Computed values

Sc₄FeAl₃ in P4/mmm, tetragonal was studied in r²SCAN, where its volume of the unit cell equals 148.4 Å³, its number of atoms in the cell equals 8 and its volume per atom equals 18.55 Å³.

Within GGA-PBEsol, ZrNiGe₄ in P4/mmm, tetragonal is found to have a volume of the unit cell (Z = 1) of 104.3 Å³.

Within r²SCAN, Zr₃N in P6₃22, hexagonal is found to have a volume of the unit cell of 146.5 Å³, a number of atoms in the cell of 8 and a volume per atom of 18.31 Å³.

Within MACE-MPA-0 (machine-learned potential), InGa₂AlO₆ in R3, rhombohedral is found to have a volume of the unit cell (hexagonal axes, 30 atoms) of 312.1 Å³.

AlCrWO₆ in P-31c, trigonal was studied in r²SCAN+U, where its volume of the unit cell (Z = 2) equals 178.9 Å³ and its volume per atom equals 9.940 Å³.

HfSn4S8Se2 in C2/m was studied in rev-vdW-DF2, where its volume of the unit cell (30 atoms) equals 709.7 Å³ and its volume per atom equals 23.66 Å³.

Within optB88-vdW, Ba₃SrO₄ in Cmmm, orthorhombic is found to have a volume of the unit cell of 326.0 Å³, a number of formula units Z of 2 and a volume per atom of 20.37 Å³.

Within rev-vdW-DF2, TlSe-type thallium monosulfide is found to have a volume of the unit cell (16 atoms) of 426.7 Å³.

InB₃N₃As in R3m, rhombohedral was studied in GGA-PBEsol, where its volume of the unit cell (hexagonal axes, 24 atoms) equals 241.1 Å³.

Within r²SCAN, CaZr₃O in Cmcm, orthorhombic is found to have a volume of the unit cell of 416.0 Å³, a number of atoms in the cell of 20 and a volume per atom of 20.80 Å³.

ZrRuC in P-62m, hexagonal was studied in GGA-PBE, where its volume of the unit cell equals 114.1 Å³ and its number of atoms in the cell equals 9.

Within rVV10, FeC₄O₄ in Ibam, orthorhombic is found to have a volume of the unit cell of 510.7 Å³ and a number of atoms in the cell of 36.

CoRuCu4 in P4/mmm was studied in SevenNet-0 (machine-learned potential) (remark: doubtful: it relaxed to a cell whose proportions differ from the given one's by over 8%), where its volume of the unit cell (Z = 1) equals 88.06 Å³.

Within r²SCAN, lanthanum monoiodide (LaI) in R-3m, rhombohedral is found to have a volume of the unit cell (hexagonal axes, 12 atoms) of 513.8 Å³.

Sr₂AgGa in Amm2, orthorhombic was studied in MACE-MPA-0 (machine-learned potential) (remark: doubtful: it relaxed to a cell whose proportions differ from the given one's by over 8%), where its volume of the unit cell equals 252.9 Å³, its number of atoms in the cell equals 8 and its volume per atom equals 31.61 Å³.

La₂CuSi₂ in C2/m, monoclinic was studied in PET-OMAD-S (machine-learned potential), where its volume of the unit cell equals 432.8 Å³, its number of formula units Z equals 4 and its volume per atom equals 21.64 Å³.

Mg₂Cd₃S₃Se₂ in R3m, rhombohedral was studied in optB88-vdW, where its volume of the unit cell (hexagonal axes) equals 781.0 Å³, its number of atoms in the cell equals 30 and its volume per atom equals 26.03 Å³.

TaNi₄Pb in Cmcm, orthorhombic was studied in r²SCAN, where its volume of the unit cell equals 371.0 Å³ and its number of formula units Z equals 4.

Na2PdH6 in Fm-3m was studied in GGA-PBEsol, where its volume of the unit cell (36 atoms) equals 379.7 Å³ and its volume per atom equals 10.55 Å³.

Within PET-MAD-S 1.6 (machine-learned potential), MgIn in R-3m is found to have a volume of the unit cell (hexagonal axes) of 136.3 Å³ and a number of formula units Z of 3.

Y₃RhO₆ in R-3, rhombohedral was studied in r²SCAN, where its volume of the unit cell (hexagonal axes) equals 819.0 Å³, its number of atoms in the cell equals 60 and its volume per atom equals 13.65 Å³.

Within r²SCAN, BaNi₂Al₉ in P6/mmm, hexagonal is found to have a volume of the unit cell of 214.1 Å³ and a number of formula units Z of 1.

hexagonal lanthanum chloride was studied in r²SCAN, where its volume of the unit cell (8 atoms) equals 214.4 Å³.

TlPb2Te4 in P-3m1 was studied in r²SCAN+rVV10, where its volume of the unit cell equals 477.3 Å³, its number of atoms in the cell equals 14 and its volume per atom equals 34.09 Å³.

Ca₃Cd₂Hg in P-3m1, trigonal was studied in PET-OMAD-S (machine-learned potential), where its volume of the unit cell equals 158.1 Å³, its number of atoms in the cell equals 6 and its volume per atom equals 26.35 Å³.

V₄GaS₈ in F-43m, cubic was studied in SevenNet-l3i5 (machine-learned potential), where its volume of the unit cell equals 920.8 Å³ and its number of formula units Z equals 4.

orthorhombic PdS2 in Pbca was studied in vdW-DF-cx, where its volume of the unit cell (Z = 4) equals 222.4 Å³ and its volume per atom equals 18.53 Å³.

Within r²SCAN, Ba₂Au₃Zn in Fmmm, orthorhombic is found to have a volume of the unit cell of 1354 Å³, a number of atoms in the cell of 48 and a volume per atom of 28.20 Å³.

LiSrAs in Pnma was studied in GGA-PBE, where its volume of the unit cell equals 281.6 Å³, its number of formula units Z equals 4 and its volume per atom equals 23.47 Å³.

La₂Ge in Pnma, orthorhombic was studied in r²SCAN, where its volume of the unit cell equals 378.5 Å³ and its number of atoms in the cell equals 12.

Within r²SCAN, La₂H₄Se in R-3m, rhombohedral is found to have a volume of the unit cell (hexagonal axes, Z = 3) of 323.8 Å³.

Rb₂Ge₂Cl₃Br₃ in P-4m2, tetragonal was studied in PET-OMAD-S (machine-learned potential), where its volume of the unit cell (10 atoms) equals 300.4 Å³ and its volume per atom equals 30.04 Å³.